DFT results

Task: estimate the hybrid DFT (HSE06) result for K<sub>3</sub>TiF<sub>6</sub> (#2).
Answer: max abs(m) in Ti atomic spheres 0.71 Bohr magnetons

Q: What does hybrid DFT (HSE06) give for GaTiSe3 (P21/m)?
A: The max abs(m) in Ti atomic spheres is 0.81 Bohr magnetons.

Q: What does hybrid DFT (HSE06) give for Rb<sub>2</sub>FeF<sub>5</sub> (#62)?
A: The max abs(m) in Fe atomic spheres is 4.06 Bohr magnetons and the max abs(m) in F atomic spheres is 0.12 Bohr magnetons.
Experimentally, Rb2FeF5 (Pnma) has an ordered moment of 3.5 μB (for Fe, extrapolated to 0 K).

Q: What does hybrid DFT (HSE06) give for AgMn7O12 (Im-3)?
A: The max abs(m) in Mn atomic spheres is 3.40 Bohr magnetons.

Q: What does hybrid DFT (HSE06) give for K<sub>3</sub>AgCo<sub>2</sub>Cl<sub>8</sub> (#164)?
A: The max abs(m) in Co atomic spheres is 2.56 Bohr magnetons.

Q: What does hybrid DFT (HSE06) give for CsIn<sub>2</sub>TiBr<sub>6</sub> (#8)?
A: The max abs(m) in Ti atomic spheres is 0.85 Bohr magnetons.

Task: estimate the hybrid DFT (HSE06) result for Ba<sub>2</sub>Cu<sub>3</sub>F<sub>10</sub> (#12).
Answer: max abs(m) in Cu atomic spheres 0.84 Bohr magnetons

Task: estimate the hybrid DFT (HSE06) result for KZrCl14 (P1).
Answer: max abs(m) in Cl atomic spheres 0.42 Bohr magnetons

Q: What does hybrid DFT (HSE06) give for Ni<sub>3</sub>VSe<sub>4</sub> (#215)?
A: The max abs(m) in Ni atomic spheres is 0.95 Bohr magnetons and the max abs(m) in V atomic spheres is 0.13 Bohr magnetons.

Task: estimate the hybrid DFT (HSE06) result for CrSi<sub>4</sub>O<sub>10</sub> (#2).
Answer: max abs(m) in Cr atomic spheres 1.57 Bohr magnetons

Task: estimate the hybrid DFT (HSE06) result for BaSr<sub>4</sub>Mo<sub>5</sub>O<sub>15</sub> (#123).
Answer: max abs(m) in Mo atomic spheres 1.16 Bohr magnetons

Task: estimate the hybrid DFT (HSE06) result for CsMoH2Cl8 (P-1).
Answer: max abs(m) in Mo atomic spheres 0.69 Bohr magnetons

Q: What does hybrid DFT (HSE06) give for SrMg14CoO16 (Pmmm)?
A: The max abs(m) in Co atomic spheres is 2.53 Bohr magnetons.

Q: What does hybrid DFT (HSE06) give for CeAgI<sub>6</sub> (#2)?
A: The max abs(m) in Ag atomic spheres is 0.14 Bohr magnetons.

Q: What does hybrid DFT (HSE06) give for HgVF6 (R-3)?
A: The max abs(m) in V atomic spheres is 0.77 Bohr magnetons.

Q: What does hybrid DFT (HSE06) give for C<sub>22</sub>H<sub>24</sub>CuN<sub>6</sub>O<sub>10</sub> (#2)?
A: The max abs(m) in Cu atomic spheres is 0.75 Bohr magnetons.

Q: What does hybrid DFT (HSE06) give for CeHf<sub>2</sub>MoO<sub>8</sub> (#65)?
A: The max abs(m) in Mo atomic spheres is 1.08 Bohr magnetons.

Task: estimate the hybrid DFT (HSE06) result for SrBi<sub>2</sub>InO<sub>6</sub> (#146).
Answer: max abs(m) in O atomic spheres 0.15 Bohr magnetons and max abs(m) in Bi atomic spheres 0.12 Bohr magnetons

Task: estimate the hybrid DFT (HSE06) result for AgSn4(PO4)6 (P-1).
Answer: max abs(m) in Ag atomic spheres 0.51 Bohr magnetons and max abs(m) in O atomic spheres 0.11 Bohr magnetons

Q: What does hybrid DFT (HSE06) give for MnF3 (P42/mnm)?
A: The max abs(m) in Mn atomic spheres is 3.29 Bohr magnetons.
Experimentally, MnF3 (monoclinic, C2/c) has an ordered moment of 4 μB (for Mn, neutron diffraction).